Computed values

Rb3KRu2O8 [P-3m1, trigonal] by r2SCAN meta-GGA → effective mass of electrons in the (001) plane 8.4 m₀, conduction-band effective mass along c 25 m₀
RbK3Ru2O8 [P-3m1, trigonal] by r2SCAN meta-GGA → effective mass of electrons in the (001) plane 5.2 m₀, conduction-band effective mass along c 11 m₀
RbTiP2O7 [P2_1/c, monoclinic] by r²SCAN+U → conduction-band effective mass at 6° from the normal to the (001) plane 5.1 m₀, electron effective mass along [010] 9.8 m₀, effective electron mass at 6° to the a direction 21 m₀
CuGeO3 [R-3, rhombohedral] by r2SCAN meta-GGA → effective mass of electrons in the (001) plane 9.0 m₀, conduction-band effective mass along c 7.0 m₀
Ba7H12At2 [P-6, hexagonal] by r2SCAN meta-GGA → effective mass of electrons in the (001) plane 2.3 m₀, conduction-band effective mass along c 1.0 m₀
Y2SnSe4 [Cmcm, orthorhombic] by r²SCAN+rVV10 → electron effective mass along [100] 0.30 m₀, electron effective mass along [010] 0.61 m₀, conduction-band effective mass along c 9.8 m₀
NaBe2GaCl6 [C2/c] by r2SCAN meta-GGA → electron effective mass m_e* at 20° from c 2.0 m₀, m_e* at 5° from [101] 5.0 m₀, electron effective mass along [010] 5.3 m₀
SrLaMgTaO6 [Pc, monoclinic] by r2SCAN meta-GGA → electron effective mass along [010] 1.8 m₀, conduction-band effective mass at 6° from the normal to the (001) plane 2.5 m₀, effective electron mass at 6° to the a direction 3.4 m₀
Tl2ReBr2F4 [C2/m, monoclinic] by r²SCAN+rVV10 → effective electron mass at 11° to the a direction 4.0 m₀, conduction-band effective mass at 11° from the normal to the (001) plane 11 m₀, electron effective mass along [010] 14 m₀
Sn2SiSe4 [P2_1/m, monoclinic] by r²SCAN+rVV10 → m_e* at 4° from [101] 0.19 m₀, electron effective mass along [010] 0.29 m₀, m_e* at 17° from [10−1] 1.6 m₀
microcline (KAlSi3O8) by r2SCAN meta-GGA → electron effective mass m* along a direction tilted 7° from the reciprocal axis b* 0.52 m₀, effective mass of electrons in the plane perpendicular to that direction 0.51 m₀
Eu2H2IBr [P4mm, tetragonal] by r²SCAN+rVV10 → effective mass of electrons in the (001) plane 0.46 m₀, conduction-band effective mass along c 1.8 m₀
NpMoO4(OH)2 [P-1, triclinic] by r2SCAN meta-GGA → m_e* at 17° from [1−11] 2.2 m₀, m_e* at 17° from [11−1] 2.4 m₀, m_e* at 12° from [1−1−1] 7.6 m₀
V2OF5 [P1, triclinic] by r²SCAN+U → electron effective mass along [100] 3.7 m₀
Sr3Al2Bi4 [C2/c] by r²SCAN+rVV10 → electron effective mass along [010] 0.22 m₀, electron effective mass m_e* at 2° from c 0.31 m₀, electron effective mass m* along a direction tilted 2° from the reciprocal axis a* 0.67 m₀
BaAl2Se4 [P4/nbm] by r²SCAN+rVV10 → effective mass of electrons in the (001) plane 0.53 m₀, conduction-band effective mass along c 0.33 m₀
Gd3Fe4AmO12 [Pm] by r²SCAN+U → electron effective mass m* along a direction tilted 4° from the reciprocal axis a* 7.5 m₀, electron effective mass m_e* at 4° from c 16 m₀, electron effective mass along [010] 49 m₀
Tl4BrCl3 [Pmmm, orthorhombic] by r²SCAN+rVV10 → conduction-band effective mass along c 0.24 m₀, electron effective mass along [010] 0.24 m₀, electron effective mass along [100] 0.30 m₀
CsErS2 [P6_3/mmc, hexagonal] by r²SCAN+rVV10 → effective mass of electrons in the (001) plane 0.45 m₀, conduction-band effective mass along c 0.53 m₀
CdMnSnCl6 [P-31c, trigonal] by r²SCAN+U+rVV10 → effective mass of electrons in the (001) plane 1.3 m₀, conduction-band effective mass along c 0.88 m₀
AlAsTe [Pca21] by r2SCAN meta-GGA → conduction-band effective mass along c 0.26 m₀, electron effective mass along [100] 0.27 m₀, electron effective mass along [010] 0.32 m₀
CsCrOsO6 [P312, trigonal] by r2SCAN meta-GGA → effective mass of electrons in the (001) plane 19 m₀, conduction-band effective mass along c 41 m₀
CoGa2GeO6 [C2/c, monoclinic] by r²SCAN+U → m_e* at 23° from [10−1] 0.28 m₀, m_e* at 9° from [101] 0.30 m₀, electron effective mass along [010] 0.31 m₀
C2H3K2O5P [P2_1/c, monoclinic] by r²SCAN+rVV10 → electron effective mass along [010] 12 m₀, conduction-band effective mass at 11° from the normal to the (001) plane 12 m₀, effective electron mass at 11° to the a direction 29 m₀